Crystal	Space group	System	Theory	Result
Sc2ZrZn2	P4/mbm	-	r2SCAN	energy above the ground-state hull 94 meV per atom; cohesive energy (E_coh) 3.57 eV atom⁻¹; total density of states (TDOS) at E_F 0.78 per eV per atom; unrenormalized Sommerfeld coefficient γ_0 9.15 mJ/(mol K²); density 5.20 g/cm³
InAuCa₄	P2₁/m	-	r2SCAN	energy above the ground-state hull 68 meV per atom; cohesive energy (E_coh) 2.87 eV atom⁻¹; total density of states (TDOS) at E_F 0.67 per eV per atom; unrenormalized Sommerfeld coefficient γ_0 9.48 mJ/(mol K²); density 4.23 g/cm³; SOC-corrected formation energy -0.516 eV atom⁻¹
CaLaS2	P4/mmm	-	r2SCAN	energy above the ground-state hull 52 meV per atom; cohesive energy (E_coh) 5.38 eV atom⁻¹; total density of states (TDOS) at E_F 0.31 per eV per atom; unrenormalized Sommerfeld coefficient γ_0 2.92 mJ/(mol K²); density 4.12 g/cm³
Au₂Nb	P6/mmm	(112̄0) face, film 4.6 angstroms in thickness	PBEsol+DMFT	coefficient of the T-linear term in the electronic heat capacity 11.607 mJ/(mol K²)